DFT results

Ag2Cu (P4/nmm); WC; volume of the conventional unit cell 90.84 Å³; number of atoms in the cell 6; volume per atom 15.14 Å³
KYW2O8 (C2/c); r2SCAN; volume of the conventional unit cell (Z = 4) 631.7 Å³
TiNbSi4 (F222); r2SCAN; volume of the conventional unit cell 343.0 Å³; number of atoms in the cell 24
CsTlAl2O4 (Pmc2_1); r2SCAN; volume of the conventional unit cell (Z = 2) 263.2 Å³
CuSn2 (I4/mmm); RPBE; volume of the conventional unit cell 137.8 Å³; number of formula units Z 2
Hf2VAl3 (P6_3/mmc); r2SCAN; volume of the conventional unit cell (12 atoms) 208.8 Å³; volume per atom 17.40 Å³
AgMgCl3 (R-3); r2SCAN; volume of the conventional unit cell (hexagonal axes) 669.6 Å³; number of formula units Z 6
SrRh4Sb2 (P4_2/mnm); r²SCAN+rVV10; volume of the conventional unit cell (14 atoms) 262.5 Å³